Computed values

| Crystal | Space group | System | Theory | Mean in-plane tensile surface stress [N/m] |
|---|---|---|---|---|
| (110) orthorhombic Ag2SnTe2Se surface | Cmc2_1, orthorhombic | outermost layer SnTeSe, subsurface Ag | r²SCAN+rVV10 | 0.3 |
| (100) cubic Sr-Be compound SrBe13 surface | Fm-3c, cubic | outermost layer a half-occupied layer of Sr, subsurface 2 Be | DFT-r2SCAN | 1.8 |